DFT results

crystal; space group; theory; lattice constant a [Å]; lattice constant b [Å]; lattice constant c [Å]; density [g/cm³]; mean distance to the nearest neighbour [Å]; β of the conventional cell [°]
AuInSb4Sn4; P2; PBEsol; 6.585; 6.531; 6.637; 7.998; 2.920; 112.1